MACE-MPA-0 (machine-learned potential) run on Ge7Si2C3 in Cm finished: volume = 16.3 Å³/atom
DFT-r2SCAN run on RhNiBO₅ in Cc finished: volume = 9.5 Å³/atom